Q: What does GGA-PBE give for Mg8Fe3Sn (space group P63cm)?
A: The cell volume V (24 atoms) is 468.0 Å³.

Q: What does AM05 give for LaPdAl (space group P6̄m2)?
A: The unit-cell volume (3 atoms) is 68.09 Å³.

Task: estimate the PET-OMat-S (machine-learned potential) result for Mn2Fe3 (space group Fmmm).
Answer: volume of the unit cell (Z = 4) 226.0 Å³ and volume per atom 11.30 Å³

Task: estimate the r2SCAN+rVV10 result for Li2GeSe2 (space group P21/m).
Answer: unit-cell volume 232.3 Å³ and number of atoms in the cell 10

Task: estimate the r²SCAN result for Ba₂SrMgO (space group P4/mmm).
Answer: volume of the conventional unit cell 167.1 Å³ and number of formula units Z 1

Q: What does r²SCAN give for Ga₃P₂As (space group Imm2)?
A: The volume of the unit cell is 255.5 Å³ and the number of atoms in the cell is 12.

Q: What does HISS give for ScInAl₂O₆ (space group P3̄m1)?
A: The unit cell volume (10 atoms) is 104.4 Å³.

Q: What does PET-MAD-S 1.6 (machine-learned potential) give for KInO₂ (space group P3̄m1)?
A: The conventional cell volume is 58.52 Å³, the number of atoms in the cell is 4 and the volume per atom is 14.63 Å³.

Q: What does MACE-MPA-0 (machine-learned potential) give for Ag₅Cu₄ (space group Fmm2)?
A: The unit cell volume is 555.5 Å³ and the number of formula units Z is 4.

Task: estimate the GGA-PBEsol result for BaSrBi₂NiTe₂O₁₂ (space group R3).
Answer: cell volume V (hexagonal axes) 744.0 Å³ and number of atoms in the cell 57

Q: What does GGA-PBEsol give for Mg₂Si₂PAs₃ (space group C2)?
A: The unit cell volume (16 atoms) is 361.7 Å³ and the volume per atom is 22.61 Å³.

Q: What does SevenNet-0 (machine-learned potential) give for CsNaCrCl₆ (space group P312)?
A: The unit cell volume is 295.0 Å³, the number of formula units Z is 1 and the volume per atom is 32.78 Å³.

Q: What does GFN1-xTB (tight binding) give for SnSi₃ (space group P3m1)?
A: The conventional cell volume is 96.51 Å³ and the number of atoms in the cell is 4.

Q: What does revTPSS give for half-Heusler MgAgSb?
A: The volume of the conventional unit cell is 273.0 Å³ and the number of formula units Z is 4.

Q: What does r²SCAN give for Ag8In2Ga (space group C2/m)?
A: The volume of the unit cell (Z = 2) is 396.0 Å³.

Task: estimate the vdW-DF3-opt2 result for InSb₂S₄Cl (space group C2/m).
Answer: unit cell volume (32 atoms) 772.5 Å³